First-principles data

HSE06 hybrid DFT run on SnCd2As4 [#62] finished: calculated electronic band gap = 0.70 eV
HSE06 hybrid DFT run on RhSb [#194] finished: calculated electronic band gap = 0.00 eV